Calculated properties

HfTa₂Mo [P4/mmm] / r²SCAN / mean net atomic charge of Hf from Bader analysis: 0.81 e / mean net atomic charge of Ta from Bader analysis: -0.09 e / mean net atomic charge of Mo from Bader analysis: -0.64 e
V₅MoSb₂ [P4̄m2] / r²SCAN / principal component of the electric field gradient at the molybdenum site: 1.06 ×10²¹ V/m² / quadrupole asymmetry parameter for molybdenum: 0.00 / Mo quadrupolar coupling magnitude: 0.563 MHz / highest ν_NQR(Mo): 0.169 MHz / principal component of the electric field gradient at the antimony site: 1.05 ×10²¹ V/m² / quadrupole asymmetry parameter for antimony: 0.31
ScSe(100) (Fm3̄m)/CdCN₂(011̄2) (R3̄m) / r2SCAN+rVV10 (remark: this method failed a lab check: work of separation) / W_sep: 0.96 J/m^2
FeCo₄Zn₂ [Cmmm] / r²SCAN / N(E_F): 0.63 per eV per atom
Tm₂CdIn₅ [Pbam] / r²SCAN / 300 K resistivity of 8-nm-wide square nanowires from r2SCAN, corrected for spin-orbit interaction where applicable: 32.0 micro-ohm cm / r2SCAN Drude scattering time τ of electrons at room temperature, including any SOC correction: 12.4 fs / electrical resistivity due to phonon scattering at 77 K in the Ziman approximation, using r2SCAN with any correction for spin-orbit interaction: 2.97 micro-ohm cm / plasma frequency ω_p (r²SCAN, with any spin-orbit correction): 5.21 eV / relative increase in electron-phonon resistivity with temperature at room temperature in r²SCAN (spin-orbit correction included, if any): 0.345 % per K / r2SCAN electrical resistivity anisotropy ratio (max/min, including any SOC correction): 1.16
SrIrCu₂ [R3m] / r²SCAN / bare intraband plasma frequency ħω_p: 4.11 eV / lowest of the three principal unscreened plasma energies: 2.66 eV / ħω of the lowest plasmon: 6.81 eV / total solar absorptance of an opaque surface: 49 % / visible light transmittance of a 10 nm film: 29 % / hyperbolic bandwidth: 0.00 eV
Ag(111) on BP(110) (zinc blende structure) / r2SCAN+rVV10 / interfacial separation: 2.11 angstrom
K2Li2HfSe4 [C2/m] / WC / cell volume per atom: 23.7 Å³ per atom
Rb₂As₃ [Fmmm] / r2SCAN's bands fitted to HSE06's (with spin-orbit coupling) / E_g of the adopted band structure in HSE06 with spin-orbit interaction: 0.93 eV
K₂ThSeS₂ [C2/m], Th_K, site 2d at 0 0.5 0.5 / HSE06 / (2+/3+) defect level above the top of the valence band: 2.49 eV / (2+/3+) defect level below the bottom of the conduction band: 1.18 eV / (+/2+) defect level above the top of the valence band: 2.90 eV / (+/2+) defect level below the bottom of the conduction band: 0.76 eV / (0/+) defect level above the top of the valence band: 3.17 eV / (0/+) defect level below the bottom of the conduction band: 0.50 eV
La4Ni3Ge [Amm2], double counting: fixed, bands: r2scan, kelvin: 600 / r2SCAN+DMFT at 600 K with a fixed double counting, paramagnetic / paramagnetic DMFT band gap: 0.0 eV / DMFT mass enhancement 1/Z: 1.07 / DMFT Sommerfeld coefficient C_el/T per formula unit: 19.6 mJ/(mol K²) / maximum persistent local moment μ_loc (one Cartesian component, paramagnetic DMFT): 0.04 Bohr magnetons / largest instantaneous local magnetic moment along one axis from DMFT: 0.99 Bohr magnetons
ZrAs₈O₁₈ [C2/c] / r²SCAN / cell volume per atom: 13.8 Å³ per atom
MnZr₂TaO₈ [C2/m] / r2SCAN+U / occupation n_3d per Mn atom: 4.9 / VBM-referenced center of mass of the occupied Mn 3d partial DOS: -3.57 eV / occupation n_4d per Zr atom: 1.7 / VBM-referenced center of mass of the occupied Zr 4d partial DOS: -3.83 eV / occupation n_5d per Ta atom: 2.3 / VBM-referenced center of mass of the occupied Ta 5d partial DOS: -4.36 eV
Pd₄PtCu₅ [P4/mmm] / r²SCAN / mean net atomic charge of Pd from Bader analysis: -0.25 e / mean net atomic charge of Pt from Bader analysis: -0.44 e / mean net atomic charge of Cu from Bader analysis: 0.29 e
Bi(0001) (R3̄m)/Sr₃P₂O₈(0001) (R3̄m) stack / r2SCAN+rVV10 with HSE06 band edges (remark: this method failed a lab check: a barrier's change between two metals on one substrate) / electron barrier height: 5.78 eV / hole barrier height: 1.75 eV
chalcopyrite CdGeAs₂, O_As, in the growth that favours it most / r2SCAN+rVV10 with HSE06 band edges / E_form at the VBM (q = +1): 1.40 eV / E_form at the VBM (q = 0): 1.67 eV / E_form at the VBM (q = -1): 2.01 eV